Simulation summary

Task: estimate the r2SCAN result for As in place of Ge or Si at the interface of Si on Si0.75Ge0.25(001) (0.83×10¹⁴ per cm²) (remark: the alloy is an ordered stand-in).
Answer: ΔE_seg (Si0.75Ge0.25 bulk → interface) 0.00 eV and interfacial segregation energy (Si bulk reference) 0.01 eV

Task: estimate the HSE06 result for Mg in place of Ga at the interface of ErAs(001) on GaAs(001), ending in As (1.56×10¹⁴ per cm²) (remark: an idealized interface; the same calculation in r2SCAN failed its lab check on Si and Ge).
Answer: ΔE_seg (GaAs bulk → interface) -0.29 eV

Task: estimate the r2SCAN result for sulfur sitting on arsenic or phosphorus sites where the In0.5Al0.5As layer meets the underlying InP(001) (1.43×10¹⁴ atoms/cm²).
Answer: ΔE_seg (InP bulk → interface) 0.00 eV, ΔE_seg (In0.5Al0.5As bulk → interface) -0.07 eV and partitioning energy (bulk In0.5Al0.5As minus bulk InP) 0.07 eV

Task: estimate the HSE06 result for La in place of Ni at the interface of NiSi(001) on Si(001) (1.12×10¹⁴ per cm²) (remark: another sort of site lies lower; the contact is strongly strained; an idealized interface; the same calculation in r2SCAN failed its lab check).
Answer: ΔE_seg (NiSi bulk → interface) -4.37 eV

Q: What does HSE06 give for Se in place of Si at the interface of NiSi(010) on Si(001) (1.69×10¹⁴ per cm²) (remark: a lone dopant may differ; an idealized interface; the same calculation in r2SCAN failed its lab check)?
A: The interfacial segregation energy (Si bulk reference) is -1.38 eV, the ΔE_seg (NiSi bulk → interface) is -1.26 eV, the solute partitioning energy from silicon into NiSi is -0.12 eV and the dopant-induced shift of the electron Schottky barrier is -0.28 eV.

Task: estimate the HSE06 result for Tl substituting for Ge at the interface between GaAs and the Ge(110) substrate (1.46×10¹⁴ atoms/cm²).
Answer: interfacial segregation energy (Ge bulk reference) -0.13 eV

Task: estimate the HSE06 result for interstitial Cl at the TiSi(010)/Si(110) interface (1.59×10¹⁴ atoms/cm²) (remark: another sort of site lies lower; the contact is strongly strained; this method puts another site lower; a lone dopant may differ; an idealized interface; the same calculation in r2SCAN failed its lab check).
Answer: interfacial segregation energy (Si bulk reference) -2.19 eV, ΔE_seg (TiSi bulk → interface) -4.46 eV and solute partitioning energy from silicon into TiSi 2.27 eV

Q: What does r2SCAN give for Hf substituting for Ni at the NiSi(100)/Si(111) interface (0.65×10¹⁴ atoms/cm²) (remark: another sort of site lies lower; the contact is strongly strained; an idealized interface; this method failed its lab check)?
A: The ΔE_seg (NiSi bulk → interface) is -0.99 eV.